Calculations on monoclinic CoNi$_{5}$ (C2/m) (+2% (001) biaxial strain) with r2SCAN-L yield a density of states within about 0.2 eV of the Fermi energy of 1.146 states/eV per atom, a spin polarization near E$_{F}$ of -73.23 % and a maximum spin magnetic moment on a single atom of 1.784 Bohr magnetons.

With BEEF-vdW, we obtain for tetragonal AgCu$_{2}$InS$_{4}$ (I-42m) a density of states within about 0.2 eV of the Fermi energy of 0.775 states/eV per atom.

With TPSS, we obtain for Y3ScAl4 (Im-3m) a density of states within about 0.2 eV of the Fermi energy of 0.389 states/eV per atom.

Calculations on tetragonal AlCoTi (I4mm) (uniaxial strain ∥ [001]: -1.5%, transverse dimensions constant) with DFT-LDA yield a density of states within about 0.2 eV of the Fermi energy of 0.885 states/eV per atom, an average v$_{F}$ of 2.367 10⁵ m/s, an energy relative to the unstrained structure of 1.985 meV/atom and a σ$_{uniaxial}$ (tensile > 0) of -3.239 GPa.

With HSE06 hybrid DFT, we obtain for hexagonal PtSiZr (10-10) (P6$_{3}$mc) (d$_{slab}$ = 3.6 Å) a density of states within about 0.2 eV of the Fermi energy of 0.956 states/eV per atom.

Calculations on CsCl-type CoSi (Pm-3m) (+1% uniaxial strain along [001]) with r2SCAN meta-GGA yield a density of states within about 0.2 eV of the Fermi energy of 0.460 states/eV per atom, an average v$_{F}$ of 2.792 10⁵ m/s, a spin polarization near E$_{F}$ of -62.28 %, a maximum spin magnetic moment on a single atom of 0.971 Bohr magnetons, an energy relative to the unstrained structure of 0.833 meV/atom and a σ$_{uniaxial}$ (tensile > 0) of 2.368 GPa.

With r2SCAN meta-GGA, we obtain for tetragonal Hf$_{3}$NbPd$_{2}$ (P4mm) a density of states within about 0.2 eV of the Fermi energy of 0.602 states/eV per atom, a direction-averaged Drude plasma frequency of 3.758 eV, a basal-plane Drude plasma energy ħω_p of 4.041 eV, an unscreened plasma frequency along c of 3.118 eV, a mean ρ$_{0}$ × λ over crystal directions of 16.75 10⁻¹⁶ Ω m² and a bulk resistivity × MFP, basal plane of 14.99 10⁻¹⁶ Ω m².

With WC, we obtain for cubic Co$_{4}$FePt (F-43m) a density of states within about 0.2 eV of the Fermi energy of 1.317 states/eV per atom, a spin polarization near E$_{F}$ of -78.85 % and a maximum spin magnetic moment on a single atom of 2.858 Bohr magnetons.

With DFT (PBEsol), we obtain for orthorhombic CN$_{2}$Nb$_{2}$Ti$_{2}$ (Imm2) a density of states within about 0.2 eV of the Fermi energy of 0.472 states/eV per atom, a G$_{Hill}$ of 145.1 GPa, a VRH-averaged elastic modulus E of 367.3 GPa, a ν (Hill average) of 0.266, an isotropic aggregate V$_{P}$ of 8.241 km s⁻¹ and a polycrystalline shear wave velocity of 4.656 km s⁻¹.

Calculations on monoclinic S$_{3}$SeVZr (Pm) (uniaxial strain ∥ [010]: +1.5%, transverse dimensions constant) with rVV10 yield a density of states within about 0.2 eV of the Fermi energy of 0.531 states/eV per atom, a spin polarization near E$_{F}$ of 90.48 %, a maximum spin magnetic moment on a single atom of 1.083 Bohr magnetons, an energy relative to the unstrained structure of 1.591 meV/atom and a σ$_{uniaxial}$ (tensile > 0) of 1.461 GPa.

Calculations on β-MnNi (ε_[111] = +3%, uniaxial) with r2SCAN-L yield a density of states within about 0.2 eV of the Fermi energy of 0.712 states/eV per atom, an average v$_{F}$ of 3.410 10⁵ m/s, a spin polarization near E$_{F}$ of -54.76 %, a maximum spin magnetic moment on a single atom of 3.722 Bohr magnetons, an energy relative to the unstrained structure of 7.437 meV/atom and a σ$_{uniaxial}$ (tensile > 0) of 7.080 GPa.

With r2SCAN meta-GGA, we obtain for cubic GaMn$_{2}$V (110) (Fm-3m) (d$_{slab}$ = 4.1 Å) (remark: doubtful) a density of states within about 0.2 eV of the Fermi energy of 0.645 states/eV per atom, a spin polarization near E$_{F}$ of -31.75 % and a maximum spin magnetic moment on a single atom of 3.838 Bohr magnetons.

Calculations on Co2PtAl3 (P4/mmm) with r2SCAN meta-GGA yield a density of states within about 0.2 eV of the Fermi energy of 0.291 states/eV per atom, a G$_{Hill}$ of 108.2 GPa, a VRH-averaged elastic modulus E of 275.5 GPa, an elastic constant C$_{11}$ of 381.3 GPa, an elastic constant C$_{12}$ of 78.99 GPa and an elastic constant C$_{13}$ of 158.4 GPa.

With r2SCAN+rVV10, we obtain for tetragonal ordered RuAl$_{0.5}$Ga$_{0.5}$ (P4/mmm) a density of states within about 0.2 eV of the Fermi energy of 0.789 states/eV per atom and an average v$_{F}$ of 4.911 10⁵ m/s.

Calculations on sudovikovite (platinum(IV) selenide) (ε_[11-20] = -0.5%, uniaxial) with MN12-L yield a density of states within about 0.2 eV of the Fermi energy of 0.054 states/eV per atom.

With vdW-DF-cx, we obtain for monoclinic AuInNiSn (C2/m) a density of states within about 0.2 eV of the Fermi energy of 0.494 states/eV per atom.

Calculations on orthorhombic S$_{3}$SrY$_{2}$ (Immm) with HSE06 hybrid DFT yield a density of states within about 0.2 eV of the Fermi energy of 0.296 states/eV per atom.

With DFT (PBEsol), we obtain for Al2Te5 (C2/m) a density of states within about 0.2 eV of the Fermi energy of 0.454 states/eV per atom.

With r2SCAN meta-GGA, we obtain for cubic CoNi (Pm-3m) a density of states within about 0.2 eV of the Fermi energy of 1.098 states/eV per atom, an average v$_{F}$ of 3.758 10⁵ m/s, a spin polarization near E$_{F}$ of -73.32 % and a maximum spin magnetic moment on a single atom of 2.027 Bohr magnetons. Experiment gives CoNi (Fm-3m) an ordered moment of 1.8 μB (for Co, neutron diffraction).

Calculations on monoclinic AuBa$_{4}$Co (C2/m) with HSE06 hybrid DFT yield a density of states within about 0.2 eV of the Fermi energy of 0.500 states/eV per atom.

Calculations on orthorhombic HgPbSe$_{3}$Sn (Imm2) with HSE06 hybrid DFT yield a density of states within about 0.2 eV of the Fermi energy of 0.128 states/eV per atom.

Calculations on tetragonal BaSi$_{3}$Zn$_{4}$ (P4/mmm) with mBEEF yield a density of states within about 0.2 eV of the Fermi energy of 0.209 states/eV per atom.

With DFT (PBEsol), we obtain for trigonal Ga$_{4}$NP$_{2}$Sb (P3m1) (ε_[1-100] = +2%, uniaxial) a density of states within about 0.2 eV of the Fermi energy of 0.128 states/eV per atom, an energy relative to the unstrained structure of 1.390 meV/atom and a σ$_{uniaxial}$ (tensile > 0) of 1.271 GPa.

Calculations on cubic RhRuVZn (110) (F-43m) (d$_{slab}$ = 8.4 Å) with HSE06 hybrid DFT yield a density of states within about 0.2 eV of the Fermi energy of 0.479 states/eV per atom.